First-principles data

Q: What does MACE-MPA-0 (machine-learned potential) give for monoclinic Cu$_{4}$ZrSnTe$_{6}$ in #8?
A: The formation energy is -0.2 eV atom⁻¹.

Task: estimate the r²SCAN+rVV10 result for monoclinic AgBi$_{3}$Te$_{5}$ in #12.
Answer: energy above the hull (EAH) 25 meV atom⁻¹, E$_{coh}$ 2.80 eV atom⁻¹, crystal density 7.67 g/cc and heat of formation with spin-orbit effects included -0.149 eV atom⁻¹

Q: What does HSE06 + spin-orbit coupling give for Sr4Bi2O in I4/mmm?
A: The intrinsic S at T = 600 K (DOS scattering model) is -292 uV/K and the intrinsic S at T = 900 K (DOS scattering model) is -206 uV/K.

Q: What does DFT (r2SCAN) give for Eu2IrGa3 in P63/mmc?
A: The abs(m$_{spin}$) on Eu (SOC) is 6.73 μ_B.

Task: estimate the DFT (r2SCAN) result for tetragonal Sr$_{2}$Ir$_{3}$AgSn$_{4}$ in #115.
Answer: resistivity × MFP, worst axis 34.5 ×10⁻¹⁶ Ω m²

Q: What does DFT (r2SCAN) give for tetragonal LaZnSnH in #129?
A: The N_5d(E$_{F}$) of La in states/(eV·La atom) is 0.072, the N_4f(E$_{F}$) of La in states/(eV·La atom) is 0.045, the N_3d(E$_{F}$) of Zn in states/(eV·Zn atom) is 0.005, the N_5s(E$_{F}$) of Sn in states/(eV·Sn atom) is 0.004, the N_5p(E$_{F}$) of Sn in states/(eV·Sn atom) is 0.14 and the N_1s(E$_{F}$) of H in states/(eV·H atom) is 0.010.

Task: estimate the DFT (r2SCAN) result for trigonal PdPtBi$_{2}$ in #164.
Answer: plasma frequency 6.87 eV, Fermi velocity v$_{F}$ (rms) 9.14 ×10⁵ m/s, interconnect figure of merit ρλ 10.2 ×10⁻¹⁶ Ω m², smallest intraband plasma frequency 6.04 eV, largest intraband plasma frequency 7.26 eV and ρ$_{0λ}$ along the best axis 9.06 ×10⁻¹⁶ Ω m²

Q: What does DFT (r2SCAN) give for FrKAu2 in Amm2?
A: The density of states effective mass for electrons is 0.40 m₀, the conduction-band effective DOS at 300 K is 6.4e+18 cm^-3, the energy separation to the next conduction band is 1.70 eV, the valence-band hole effective mass is 0.49 m₀, the m$_{dh}$* is 0.76 m₀ and the N$_{V}$ (300 K) is 1.7e+19 cm^-3.